At the DFT-r2SCAN level, Zr4Ta2Pd16Ga7 [P4/mmm] shows a bulk modulus B of 173 GPa. According to r2SCAN+rVV10, AgTeSe2 [Pmn2_1] has a G of 12.4 GPa, a modulus of elasticity of 32.6 GPa, a Poisson's coefficient ν of 0.32, a density ρ of 6.12 g cm⁻³, a B of 27.4 GPa and a universal elastic anisotropy index of 2.7. According to DFT-r2SCAN, U4Re7Si6 [Im-3m] has a G of 120 GPa and a modulus of elasticity of 303 GPa. According to PBEsol+DMFT at 600 K with a fixed double counting, Fe4CoSi [P4/mmm] has a magnetic-ion share of the DMFT DOS at the gap edge where that share is smaller (0 if gapless or if a wide band sets the gap) of 0.00 % and a DMFT average long-lived local moment per Fe atom of 1.45 Bohr magnetons. At the r2SCAN+rVV10 level, Co(0001) on SnO2(101) (rutile structure) shows an equilibrium interfacial distance d_0 of 1.49 Å. According to DFT-HSE06, Ca2ScSe3 [Immm] has a formation energy from the elements of -2.0 eV atom⁻¹. According to DFT (LDA), ordered Ta0.25Nb0.75S2 [R3m] has a calculated energy gap of 0.0 eV. At the GW (G0W0@r2SCAN) level, Sn6SiO8 [P6_3mc] shows a calculated energy gap of 3.2 eV. According to DFT-r2SCAN, Mg2Pt4Zn3 [C2/m] has an absorption cross section per unit volume of a small sphere in water from 400 to 700 nm of 22 μm²/μm³ and an absorption cross section per unit volume of a small sphere in water from 700 to 1350 nm of 5.2 μm²/μm³. According to DFT-r2SCAN, the (100) face of SrAu2ZnGa [I-4m2] (8.6 Å film) has an E_surf of 0.9 J m⁻². At the r2SCAN+rVV10 level, sulvanite-type copper vanadium telluride [P-43m] shows a bulk modulus B of 37 GPa. At the r2SCAN+rVV10 level, ordered Cd0.5Zn0.5SnSb2 [I-42m] shows a formation energy from the elements of -0.1 eV atom⁻¹. At the DFT-PBEsol level, Cs3H2F [Fmmm] shows an average high-frequency dielectric constant of 3.027 and a directionally averaged long-wavelength refractive index of 1.740. According to DFT-HSE06, zinc-site aluminum (Al_Zn) in Cd2ZnSe2S [Cmc2_1] has a transition level ε(0/+) measured from the VBM of 2.00 eV and a transition level ε(0/+) measured down from the CBM of 0.02 eV. According to r2SCAN, against HSE06's band edges, gallium-site silicon (Si_Ga) in GaAlO3 [R-3] has a position of the defect's donor level below E_CBM of 0.04 eV and a deepest defect level measured from the nearest band edge of 0.04 eV. According to PBEsol + spin-orbit coupling, Hf4Al3 [P6/mmm] has a temperature coefficient of resistance (TCR) at 300 K of 0.36 % per K, a ρ(77 K) of 3.9 uOhm cm, a 8 nm wire resistivity at 300 K along the best of three axes of 20 uOhm cm, a current-weighted electron mean free path at 300 K of 9.6 nm, a Drude relaxation time at 300 K of 17 fs and an electron thermal conductivity k_e at 300 K (WF law) of 31 W/m-K. According to DFT-r2SCAN, InRuO4 [Pbcn] has a mean atomic volume of 12 Å3/atom. At the r2SCAN+U+rVV10 level, K2CoI4 [P2_1/m] shows a calculated smallest direct gap of 2.61 eV and a calculated band gap in the presence of spin-orbit coupling of 2.37 eV. According to DFT-r2SCAN, CaIr5P2 [Immm] has a formation energy from the elements of -0.6 eV atom⁻¹. According to r2SCANh, ordered Cs0.5K0.5O [C2/c] has a calculated energy gap of 3.3 eV. At the Eliashberg theory (on r2SCAN's linear response, with PBEsol's spin-orbit correction) level, Hf3ZnN [Cmcm] shows a linear specific heat coefficient γ_el (r2SCAN, incl. any SOC correction) of 10.86 mJ/(mol K²), a r2SCAN superconducting critical temperature from the anisotropic Eliashberg equations with any spin–orbit coupling (SOC) correction applied of 1.1 K, a dimensionless e-ph coupling constant of 0.49, a superconducting T_c within the isotropic approximation to Eliashberg theory of 1.0 K, a r2SCAN Fermi-surface spread of the superconducting gap Δ_k, including any spin-orbit correction of 33 % and a clean-limit London penetration depth (r2SCAN, with any spin-orbit correction) of 63 nm. According to DFT-r2SCAN, Li3AgI4 [Pc] has a formation energy from the elements of -1.2 eV atom⁻¹. At the DFT-HSE06 level, CaAs [P-62m] shows a calculated energy gap of 0.4 eV. According to r2SCAN+rVV10, La6RhP2S3 [C2/m] has an elastic constant C44 of 61.5 GPa, an elastic constant C55 of 36.7 GPa, an elastic constant C66 of 33.7 GPa, an elastic constant C15 of 16.5 GPa, an elastic constant C25 of -7.0 GPa and an elastic constant C35 of -2.8 GPa. According to DFT-r2SCAN, TlSc3(BO3)4 [R32] (at 600 K) has a κ_L ∥ a (within one 100 nm grain) of 1.9 W/m-K, a lattice thermal conductivity along the b axis within a single 100 nm grain of 1.9 W/m-K and an intragranular κ_lat along the c axis (grain size 100 nm) of 2.0 W/m-K. At the DFT-r2SCAN level, Sr3Ca [Pm-3m] shows an absorption cross section per unit volume of a small sphere in water from 400 to 700 nm of 79 μm²/μm³ and an absorption cross section per unit volume of a small sphere in water from 700 to 1350 nm of 6.9 μm²/μm³. At the PBEsol+DMFT at 600 K with no U on the anions level, Fe9O10 [P-1] (remark: with a gap that is probably too wide) shows a photon energy at which an insulator's DMFT absorption coefficient reaches 5 μm⁻¹ of 3.5 eV, an optical absorption coefficient α at λ = 633 nm (DMFT) of 0.0 per μm, a reflectivity at 633 nm (DMFT) of 12 % and an α_sol (200 nm insulator film, DMFT) of 5 %. According to DFT-r2SCAN, LiSc4O5 [I4/m] has a G of 116 GPa and a modulus of elasticity of 285 GPa. According to DFT (LDA), CdSb2 [Pa-3] has a density of states within about 0.4 eV of the Fermi energy of 0.612 states/eV per atom. According to DFT-r2SCAN, RbPuIrO6 [C2/m] has a local magnetic moment on Ir of -0.36 Bohr magnetons. At the DFT-HSE06 level, Sb on Hf's site in amorphous HfSiO4 (mean over sites) (remark: this method missed its lab check; a learned potential made the glass) shows a vertical defect level above E_v, charge state -1 to 0 of 0.75 eV and an unrelaxed charge transition level, energy below E_CBM, -1 → 0 in the -1 geometry of 5.19 eV. According to DFT-r2SCAN, BaPd2SnP [P4/nmm] has a wavelength of the reflectance dip of 460 nm and a R_min at the reflectivity dip of 19 %.